Calculated properties

Ca7H12I2 (P-6) / DFT (r2SCAN) / nearest-neighbour Ca–H distance: 2.22 angstrom / nearest-neighbour Ca–I distance: 3.15 angstrom / nearest-neighbour H–I distance: 3.17 angstrom
ZrOs2 on GaN(0001) / r²SCAN with HSE06 band edges (remark: this method failed its lab check) / n-type barrier height: 0.67 eV / p-type barrier height: 2.48 eV
TiNbZn2 (P4/mmm, tetragonal) / DFT (r2SCAN) / length of lattice vector a: 3.980 angstrom / unit-cell parameter c: 3.905 angstrom / mass density: 7.288 g/cc / average nearest-neighbor distance: 2.788 angstrom / minimum first-shell coordination distance d_min of Ti: 2.788 angstrom / longest Ti bond length in the first coordination shell: 2.815 angstrom
Ca2V3O8 (C2/m, monoclinic) / Boltzmann equation in r²SCAN+U (remark: without scattering by spins) / r2SCAN+U Boltzmann-transport phonon thermal conductivity anisotropy factor (highest/lowest direction) at room temperature: 1.16 / lowest directional κL at room temperature (r2SCAN+U, phonon BTE): 5.49 W m⁻¹ K⁻¹ / mean phonon thermal conductivity κph at room temperature calculated using r2SCAN with a Hubbard U correction: 5.79 W m⁻¹ K⁻¹
GeSi2S6 (C2/c, monoclinic), at 600 K / DFT (r2SCAN) / third- to second-order force ratio F3/F2 in percent at classical thermal displacements: 23 / four-phonon scattering as a percentage of all scattering of heat-carrying phonons: 28 / percent of lattice heat conduction due to interband phonon tunneling: 20
Ca2NiRh2 (Immm, orthorhombic) / DFT (r2SCAN) / per-atom electron population of the occupied Ni(3d) states: 8.9 / occupied Ni 3d band centre relative to EF: -1.32 eV / per-atom electron population of the occupied Rh(4d) states: 8.7 / occupied Rh 4d band centre relative to EF: -2.30 eV
MnPd9Ga2 (P4/mmm, tetragonal) / DFT (r2SCAN) / nearest-neighbour Pd–Ga distance: 2.72 angstrom / nearest-neighbour spacing d(Pd–Pd): 2.72 angstrom / nearest-neighbour Mn–Pd distance: 2.75 angstrom
Cr4AlB6 (Cmmm) / DFT (r2SCAN) / principal component of the electric field gradient at the aluminum site: -1.10 ×10²¹ V/m² / ηQ(Al): 0.23 / magnitude of e²qQ/h at the Al site: 3.88 MHz / frequency of the uppermost Al NQR line: 1.15 MHz
Fm-3m PbTe(110) on I-42d CuGaS2(110) / r²SCAN+rVV10 with HSE06 band edges / valence band step from CuGaS2 to PbTe: 0.530 eV / conduction band step from CuGaS2 to PbTe: -1.27 eV
Li4TaVO6 (C2, monoclinic) / r²SCAN+U / CBM effective mass: 3.90 m_e
SrHF (strontium hydride fluoride) (Pnma, orthorhombic) / DFT (r2SCAN) / volume: 16.4 Å³ per atom
ScNi5 (P6/mmm, hexagonal) / DFT (r2SCAN) / intermediate principal plasma energy normalized to the largest: 0.86 / solar-weighted absorptance of a planar surface: 34 % / daylight transmittance at a film thickness of 10 nm: 21 % / LSPR quality factor −ε′/ε″ (λ = 633 nm): 0.26 / reflectivity R(λ = 633 nm): 62 % / polarization contrast in reflectance at 633 nm: 6 points